Calculated properties

formula & symmetry & case & theory & remark & result \\
\hline
B3 AlAs & - & Te–Be complex (Te_As–Be_Al) & HSE06 & - & complex binding energy for EF at the VBM (positive if bound) 0.63 eV; complex binding energy for EF at midgap (positive if bound) 0.63 eV; complex binding energy for EF at the CBM (positive if bound) 0.63 eV; complex binding energy for neutral defects (positive if bound) 2.72 eV \\
4H-SiC & - & Ge–C complex (Ge_Si–C_Si) & HSE06 & - & complex binding energy for C_Si⁰ + Ge_Si⁰ → (C_Si–Ge_Si)⁰ (positive if bound) 0.09 eV \\
rutile SnO₂ & - & Zn–In complex (Zn_Sn–In_Sn) & HSE06 & the host may rearrange around In_Sn–Zn_Sn(-1) & complex binding energy for In_Sn¹⁻ + Zn_Sn⁰ → (In_Sn–Zn_Sn)¹⁻ (positive if bound) 0.53 eV \\
wurtzite GaN & - & Sc–Li complex (Sc_Ga–Li_Ga) & r2SCAN & - & complex binding energy for Li_Ga⁰ + Sc_Ga⁰ → (Li_Ga–Sc_Ga)⁰ (positive if bound) 0.05 eV; complex binding energy for Li_Ga¹⁻ + Sc_Ga⁰ → (Li_Ga–Sc_Ga)¹⁻ (positive if bound) 0.07 eV; complex binding energy for Li_Ga²⁻ + Sc_Ga⁰ → (Li_Ga–Sc_Ga)²⁻ (positive if bound) 0.10 eV \\
beta-Ga₂O₃ & C2/m & H–F complex (Hᵢ–F_O) & PBE0 & - & complex binding energy for F_O¹⁺ + Hᵢ¹⁺ → (F_O–Hᵢ)²⁺ (positive if bound) -0.33 eV \\
monoclinic HfO₂ & P2₁/c & O–W complex (Oᵢ–W_Hf) & r2SCAN & - & complex binding energy for W_Hf²⁺ + Oᵢ²⁻ → (W_Hf–Oᵢ)⁰ (positive if bound) 1.21 eV; complex binding energy for W_Hf¹⁺ + Oᵢ²⁻ → (W_Hf–Oᵢ)¹⁻ (positive if bound) 0.73 eV \\
MgO & Fm-3m & Ti–Al complex (Ti_Mg–Al_Mg) & r2SCAN & - & complex binding energy for Al_Mg¹⁺ + Ti_Mg²⁺ → (Al_Mg–Ti_Mg)³⁺ (positive if bound) -0.83 eV; complex binding energy for Al_Mg¹⁺ + Ti_Mg¹⁺ → (Al_Mg–Ti_Mg)²⁺ (positive if bound) -0.40 eV; complex binding energy for Al_Mg¹⁺ + Ti_Mg⁰ → (Al_Mg–Ti_Mg)¹⁺ (positive if bound) 0.00 eV \\